{"formula": "orthorhombic NiHfS3", "sg": "Pnma, orthorhombic", "xc": "r2SCAN+rVV10", "ρ [g/cm3]": 5.96, "energy relative to competing phases [meV per atom]": 40, "energy of cohesion [eV/atom]": 5.41}
{"formula": "amorphous Bi0.46Ga0.4Te0.14O1.57", "xc": "r2SCAN+rVV10", "remark": "a learned potential made the glass", "mass density [g/cm3]": 6.80}
{"formula": "amorphous SiAlOxNy (Si:Al = 59:41, O:N = 53:47)", "xc": "r2SCAN+rVV10", "remark": "a learned potential made the glass", "mass density [g/cm3]": 2.93}
{"formula": "Ti2PdIrSiGe", "sg": "P21", "case": "2 + 2 superlattice", "xc": "r2SCAN meta-GGA", "ρ [g/cm3]": 9.160, "mean distance to the closest neighbouring atom [angstrom]": 2.499, "lattice parameter a [angstrom]": 6.340, "b [angstrom]": 7.421, "cell length c [angstrom]": 7.630, "lattice angle β of the conventional cell [deg]": 90.03}